First-principles data

crystal; symmetry; method; remark; total spin moment [μB per formula unit]
KMg₁₂O₁₀F₅; P4/mmm, #123; DFT-r2SCAN; -; 0.00
GdNbH₈; C2/c, #15; DFT-r2SCAN; the magnetic order is undecided; 7.0
Ti2Mn2Ir2GaAl; P-4m2; DFT (LDA); another spin order may be lower; 1.79
Cs3FeS3; Cmce; r²SCAN+rVV10; -; 0.00
La2Mg3Ge3; C2/m; DFT-r2SCAN; -; 0.00
Co₃Pt₂Ni; P3m1, #156; DFT-PBEsol; another spin order may be lower; 6.50
Ce₃TiSb₅; P6₃/mcm, #193; r²SCAN+rVV10; -; 3.0
RuSb₁₆Si₁₆Te₄₇; P1, #1; r²SCAN+rVV10; -; 0.00
TiTaO4; Cmmm; DFT-PBEsol; -; 0.60
RbTaTe₃; C222₁, #20; DFT-r2SCAN; -; 0.00
Fe₄CdB₄Pb; Cmmm, #65; DFT-PBEsol; another spin order may be lower; 4.28
CaC₂O₅; R3̄c, #167; DFT-r2SCAN; -; 0.00
BaNb₄O₆; P4/mmm, #123; DFT-r2SCAN; -; 0.00
La₂TiGaO₆; P4/mmm, #123; MS2; another spin order may be lower; 0.70
Ra₃GaN₃; Cmcm, #63; DFT-r2SCAN; -; 0.00
NiWO(PO₄)₂; Pnma, #62; r²SCAN+U; -; 2.00
(Se2S6)(I2); C2/c; r²SCAN+D3; -; 0.00
Y₃BiCu₄W₈O₃₂; C2, #5; DFT-HSE06; -; 0.00
NiAs-type PtSb; P6₃/mmc, #194; r²SCAN+rVV10; -; 0.00
Cu₂Te; P3̄m1, #164; DFT-r2SCAN; -; 0.00
MnVCl₄I₂; C2/m, #12; rVV10; another spin order may be lower; 5.02
Ca₃RuO₆; P2₁/c, #14; DFT-r2SCAN; -; 2.0
TiSi₁₅C₁₆; I4̄3m, #217; DFT-r2SCAN; -; 0.00
Zn₃H₂Cl₄; Fdd2, #43; DFT-HSE06; -; 0.00